{"formula": "tetragonal CuNiSr2N", "sg": "P4/mmm", "xc": "r2SCAN", "field gradient Vzz (Sr) [×10²¹ V/m²]": -13.8, "field gradient's asymmetry (Sr)": 0.24, "quadrupole coupling size (Sr) [MHz]": 102, "highest NQR line (Sr) [MHz]": 16.9, "field gradient Vzz (Ni) [×10²¹ V/m²]": -2.28, "field gradient's asymmetry (Ni)": 0.00}
{"formula": "orthorhombic Au4Pd3Ti", "sg": "Immm", "xc": "r2SCAN", "field gradient Vzz (Ti) [×10²¹ V/m²]": 1.44, "field gradient's asymmetry (Ti)": 0.45, "quadrupole coupling size (Ti) [MHz]": 8.60, "highest NQR line (Ti) [MHz]": 1.81}
{"formula": "tetragonal ScBaSi", "sg": "P4/nmm", "xc": "r2SCAN", "field gradient Vzz (Ba) [×10²¹ V/m²]": 2.22, "field gradient's asymmetry (Ba)": 0.00, "quadrupole coupling size (Ba) [MHz]": 12.7, "highest NQR line (Ba) [MHz]": 6.33, "field gradient Vzz (Sc) [×10²¹ V/m²]": 4.25, "field gradient's asymmetry (Sc)": 0.00}
{"formula": "monoclinic PdFe2TlCl8", "sg": "C2/m", "xc": "r2SCAN+U+rVV10", "field gradient Vzz (Tl) [×10²¹ V/m²]": -8.94, "field gradient's asymmetry (Tl)": 0.10, "field gradient Vzz (Fe) [×10²¹ V/m²]": 4.25, "field gradient's asymmetry (Fe)": 0.46}